Computed values

rhombohedral LuNpO4 (#166) by r²SCAN → unit cell volume (hexagonal axes, Z = 3) 222.5 Å³
trigonal RaIrPtO6 (#149) by GAM (remark: doubtful) → cell volume (9 atoms) 147.2 Å³
C2As2F12N2Te4 (P21/c) by rVV10 → unit-cell volume 812.5 Å³, number of atoms in the cell 44, volume per atom 18.47 Å³
hexagonal UTiB4 (#191) by r²SCAN → unit cell volume 58.80 Å³, number of atoms in the cell 6
2H-aluminium phosphide by GGA-PBEsol → cell volume V 81.85 Å³, number of atoms in the cell 4
CrSCl (F-43m) by r²SCAN+rVV10 → unit cell volume 964.3 Å³, number of formula units Z 16
triclinic Mg3Ga8Se9S6 (#1) by r²SCAN → unit cell volume (Z = 1) 631.3 Å³, volume per atom 24.28 Å³
MnNiP (P-62m) by r²SCAN+rVV10 → unit cell volume 104.9 Å³, number of atoms in the cell 9, volume per atom 11.65 Å³
trigonal InBN2 (#156) by AM05 → unit cell volume 42.11 Å³, number of formula units Z 1
cubic RbKBr2 (#225) by revPBE0 → volume of the unit cell 583.7 Å³, number of formula units Z 4, volume per atom 36.48 Å³
orthorhombic sodium trisulfide (#36) by r²SCAN+rVV10 → unit-cell volume (20 atoms) 412.1 Å³
NdRh3Ni3As4 (P-6m2) by GGA-PBE → unit cell volume (Z = 1) 166.3 Å³
tetragonal sulphur (#139) by r²SCAN+D3(BJ) → volume of the conventional unit cell (4 atoms) 89.15 Å³
orthorhombic thorium diarsenide (#62) by r²SCAN → unit cell volume (Z = 4) 291.4 Å³, volume per atom 24.28 Å³
monoclinic YSc3Ge4 (#8) by r²SCAN+SOC → volume of the unit cell (16 atoms) 320.5 Å³
hexagonal MnCoAs (#189) by GGA-PBE → unit-cell volume 115.8 Å³, number of atoms in the cell 9
tetragonal LaOsGe3 (#107) by r²SCAN+D3(BJ) → cell volume 198.7 Å³, number of formula units Z 2
SnF4 (I4/mmm) by PET-MAD (a learned potential that was trained on r²SCAN), at its own relaxed structure and not DFT's → cell volume V (10 atoms) 132.4 Å³
hexagonal Fe3Pb (#194) by HSE06 → unit cell volume 126.9 Å³, number of formula units Z 2
W3MoS3Se5 (P3m1) by CHGNet 0.3.0+D3(BJ) (machine-learned potential) → cell volume (12 atoms) 227.2 Å³
orthorhombic HfMoS2TeSe (#44) by r²SCAN → unit cell volume 561.5 Å³, number of formula units Z 4, volume per atom 23.39 Å³
BeAg2SiTe3S (P1) by HSE06 → volume of the conventional unit cell (8 atoms) 204.7 Å³
cubic ScRhZn2 (#225) by r²SCAN → conventional cell volume 241.4 Å³, number of atoms in the cell 16, volume per atom 15.09 Å³
monoclinic SrThTa2O8 (#3) by r²SCAN → unit cell volume (12 atoms) 162.4 Å³, volume per atom 13.53 Å³
fcc argon (#225) by LDA → unit cell volume 120.1 Å³, number of atoms in the cell 4
orthorhombic PtGe2SeTe2 (#44) by r²SCAN → cell volume V 305.0 Å³, number of formula units Z 2, volume per atom 25.41 Å³
B2 CoFe (#221) by LDA → cell volume (Z = 1) 21.10 Å³
PbInN (P4/nmm) by PET-MAD-S 1.6 (machine-learned potential) → unit cell volume 122.8 Å³, number of formula units Z 2
hexagonal SrGaSi (#187) by PET-OMAD-S (machine-learned potential) → volume of the conventional unit cell 69.35 Å³, number of formula units Z 1
tetragonal AuGaSe2 (#84) by HSE06 → volume of the unit cell (8 atoms) 272.5 Å³
trigonal SbB3P2As2 (#156) by rev-vdW-DF2 → unit cell volume 126.1 Å³, number of atoms in the cell 8
tetragonal LaRuGe (#139) by r²SCAN → unit-cell volume (Z = 4) 269.2 Å³